{"compound": "terbium copper carbide TbCuC₂", "space_group": "Amm2, orthorhombic", "method": "DFT-PBEsol", "cell volume [Å³]": 97.24, "number of atoms in the cell": 8}
{"compound": "Si3Ge2Sn", "space_group": "Imm2", "method": "DFT (LDA)", "conventional cell volume [Å³]": 267.4, "number of formula units Z": 2}
{"compound": "Zn5Sn7", "space_group": "I4mm", "method": "PET-MAD-S 1.6 (machine-learned potential)", "cell volume [Å³]": 552.5, "number of formula units Z": 2, "volume per atom [Å³]": 23.02}
{"compound": "Al7BSb4As4", "space_group": "Pm", "method": "MACE-MPA-0 (machine-learned potential)", "conventional cell volume [Å³]": 404.5, "number of formula units Z": 1}
{"compound": "rubidium lithium dysprosium bromide Rb₂LiDyBr₆", "space_group": "Fm3̄m, cubic", "method": "r²SCAN+rVV10", "conventional cell volume (40 atoms) [Å³]": 1280}
{"compound": "intermetallic HfNb₃Sn₂", "space_group": "Amm2, orthorhombic", "method": "DFT-PBEsol", "remark": "doubtful: it relaxed to a cell whose proportions differ from the given one's by over 8%", "unit-cell volume [Å³]": 230.9, "number of atoms in the cell": 12}
{"compound": "barium copper germanide BaCuGe₃", "space_group": "Fmm2, orthorhombic", "method": "DFT-HSE06", "cell volume V [Å³]": 425.3, "number of atoms in the cell": 20, "volume per atom [Å³]": 21.26}
{"compound": "Pb₇S₅Se₂", "space_group": "R3̄m, rhombohedral", "method": "rMS-RPBEl", "cell volume V (hexagonal axes) [Å³]": 1168, "number of atoms in the cell": 42}
{"compound": "Ba₂SbI", "space_group": "P4/mmm, tetragonal", "method": "revPBE+D3(BJ)", "unit cell volume (4 atoms) [Å³]": 174.6}
{"compound": "tungsten molybdenum oxide WMoO₅", "space_group": "Amm2, orthorhombic", "method": "MACE-MPA-0 (machine-learned potential)", "unit-cell volume [Å³]": 200.5, "number of formula units Z": 2, "volume per atom [Å³]": 14.32}
{"compound": "titanium vanadium ruthenium carbide TiVRuC", "space_group": "P3̄m1, trigonal", "method": "r²SCAN+SOC", "unit cell volume (8 atoms) [Å³]": 95.38}
{"compound": "barium strontium calcium oxide Ba₄SrCaO₆", "space_group": "C2/m, monoclinic", "method": "MACE-MPA-0 (machine-learned potential)", "unit cell volume [Å³]": 475.1, "number of atoms in the cell": 24}
{"compound": "YZrSb", "space_group": "P4/nmm", "method": "HSE12s", "cell volume (6 atoms) [Å³]": 152.0}
{"compound": "Li3Ho3ZrS8", "space_group": "R-3m", "method": "DFT-r2SCAN", "volume of the unit cell (hexagonal axes) [Å³]": 950.8, "number of atoms in the cell": 45}
{"compound": "intermetallic Au₂Ni₃Sn₂", "space_group": "C2/m, monoclinic", "method": "MACE-MPA-0 (machine-learned potential)", "unit-cell volume [Å³]": 244.2, "number of formula units Z": 2, "volume per atom [Å³]": 17.44}
{"compound": "Ga₂At₃", "space_group": "I4₁/amd, tetragonal", "method": "PET-MAD-S 1.6 (machine-learned potential)", "unit cell volume [Å³]": 753.7, "number of formula units Z": 4}
{"compound": "intermetallic Fe₃ZnCd₂", "space_group": "P4/mmm, tetragonal", "method": "SevenNet-l3i5 (machine-learned potential)", "unit cell volume [Å³]": 89.11, "number of atoms in the cell": 6, "volume per atom [Å³]": 14.85}
{"compound": "tungsten molybdenum sulfide WMoS₄", "space_group": "Pm, monoclinic", "method": "GFN1-xTB (tight binding)", "unit cell volume [Å³]": 103.1, "number of formula units Z": 1}
{"compound": "gadolinium cobalt boride Gd₂Co₅B₂", "space_group": "R3̄m, rhombohedral", "method": "DFT-r2SCAN", "unit cell volume (hexagonal axes) [Å³]": 675.0, "number of formula units Z": 6, "volume per atom [Å³]": 12.50}
{"compound": "ordered Sn₀.₃₇₅Si₀.₆₂₅", "space_group": "P3m1, trigonal", "method": "DFT-PBE", "unit-cell volume (8 atoms) [Å³]": 204.5}
{"compound": "ordered Sn₀.₇₅Si₀.₂₅", "space_group": "P4̄m2, tetragonal", "method": "PET-OMAD-S (machine-learned potential)", "conventional cell volume (4 atoms) [Å³]": 122.6, "volume per atom [Å³]": 30.65}
{"compound": "calcium cadmium phosphide Ca₃Cd₂P₄", "space_group": "C2/m, monoclinic", "method": "DFT-HSE06", "unit cell volume [Å³]": 403.6, "number of formula units Z": 2}
{"compound": "intermetallic Li₂Nb₈Rh₇Pt₂", "space_group": "R3̄m, rhombohedral", "method": "r²SCAN+rVV10", "unit-cell volume (hexagonal axes, Z = 3) [Å³]": 895.5, "volume per atom [Å³]": 15.71}
{"compound": "beta-InGaO₃", "method": "DFT-PBE", "unit-cell volume [Å³]": 255.6, "number of formula units Z": 4}
{"compound": "LaCo₂SiGe", "space_group": "I4mm, tetragonal", "method": "DFT-r2SCAN", "unit-cell volume (Z = 2) [Å³]": 165.1, "volume per atom [Å³]": 16.51}
{"compound": "intermetallic Mg₂Fe₃In", "space_group": "R3̄m, rhombohedral", "method": "MS-PBEl", "unit cell volume (hexagonal axes, Z = 3) [Å³]": 295.1}
{"compound": "IrN₂O₇", "space_group": "P1, triclinic", "method": "r²SCAN+rVV10", "unit cell volume (Z = 8) [Å³]": 975.2}
{"compound": "lithium cerium manganese chloride Li₂CeMnCl₈", "space_group": "P2/m, monoclinic", "method": "r²SCAN+U+rVV10", "cell volume [Å³]": 285.5, "number of formula units Z": 1}
{"compound": "manganese gallium germanide Mn₆GaGe", "space_group": "P4/mmm, tetragonal", "method": "revTPSS", "unit cell volume [Å³]": 96.96, "number of formula units Z": 1}
{"compound": "calcium magnesium rhodium nitride CaMgRh₂N₂", "space_group": "P4/mmm, tetragonal", "method": "r²SCAN+D3(BJ)-ATM", "volume of the conventional unit cell [Å³]": 85.06, "number of formula units Z": 1}
{"compound": "ordered TiCd₀.₇₅Hg₀.₂₅", "space_group": "I4/mmm, tetragonal", "method": "DFT-r2SCAN", "volume of the unit cell (16 atoms) [Å³]": 297.6}
{"compound": "NaSrAlH6", "space_group": "F-43m", "method": "OFR2", "unit-cell volume [Å³]": 392.3, "number of atoms in the cell": 36}